DFT results

orthorhombic Au3W [Pmmn, orthorhombic] | HSE06 | conventional cell volume 134.3 Å³ | number of atoms in the cell 8 | volume per atom 16.79 Å³
hexagonal V2TaC2P [P6_3/mmc, hexagonal] | r²SCAN | unit cell volume 133.4 Å³ | number of atoms in the cell 12
tetragonal La2SrSe2F4 [I4/mmm, tetragonal] | r²SCAN | cell volume V 344.9 Å³ | number of atoms in the cell 18
cubic Fe4VZr [F-43m, cubic] | r²SCAN | volume of the conventional unit cell 332.4 Å³ | number of atoms in the cell 24
tetragonal Ni5TiP [P4/mmm, tetragonal] | mBEEF | conventional cell volume 79.99 Å³ | number of atoms in the cell 7 | volume per atom 11.43 Å³
orthorhombic TiVSi2 [Pmmm, orthorhombic] | PBEsol | conventional cell volume 53.65 Å³ | number of atoms in the cell 4
BP [R-3m] | PBE+D3 | unit cell volume (hexagonal axes) 139.4 Å³ | number of atoms in the cell 12 | volume per atom 11.62 Å³
orthorhombic Al2ZnZr [Cmmm, orthorhombic] | HSE06 | volume of the conventional unit cell (Z = 2) 134.6 Å³
ZrGa4 [I4/mmm] | PBE | cell volume V 361.8 Å³ | number of formula units Z 4
tetragonal TaNiO4 [I4_1md, tetragonal] | r²SCAN | unit cell volume 254.9 Å³ | number of formula units Z 4 | volume per atom 10.62 Å³
Y2C electride [R-3m] | r²SCAN+D4 | volume of the conventional unit cell (hexagonal axes, 9 atoms) 206.9 Å³ | volume per atom 22.99 Å³
tetragonal Hg4SSeTe2 [P4/mmm, tetragonal] | PBE | cell volume V (8 atoms) 210.2 Å³
antiperovskite Sc3BPb | revTPSS | volume of the unit cell 101.1 Å³ | number of formula units Z 1
NaCl-type AgF | MACE-MPA-0 (machine-learned potential) | volume of the unit cell (Z = 4) 127.9 Å³
orthorhombic Cd3SeTe2 [Imm2, orthorhombic] | SevenNet-l3i5 (machine-learned potential) | unit-cell volume 410.3 Å³ | number of formula units Z 2
Mn4Ir7Ge6 [Im-3m] | r²SCAN | cell volume V 519.2 Å³ | number of atoms in the cell 34
monoclinic HgSn4PbSe6 [P2/m, monoclinic] | PET-OMat-S (machine-learned potential) | conventional cell volume 332.1 Å³ | number of formula units Z 1
skutterudite RuSb3 | r²SCAN | cell volume V (Z = 8) 811.5 Å³ | volume per atom 25.36 Å³
Pa3Ru2RhSn3 [P-62m] | r²SCAN | cell volume (9 atoms) 188.8 Å³
orthorhombic PbZnCu2Se4 [Fmm2, orthorhombic] | MACE-MPA-0 (machine-learned potential) | cell volume 791.7 Å³ | number of formula units Z 4
trigonal GaBP2 [P3m1, trigonal] | HSEsol | cell volume 123.7 Å³ | number of atoms in the cell 8
orthorhombic Ti2NbHfSi4 [Pmmm, orthorhombic] | PBE | unit cell volume 126.3 Å³ | number of formula units Z 1
Mg2SiGeSb4 [I-4] | AM05 | unit-cell volume 493.5 Å³ | number of formula units Z 2
orthorhombic C4Ge3Si3 [Imm2, orthorhombic] | PBEsol | cell volume V 272.7 Å³ | number of atoms in the cell 20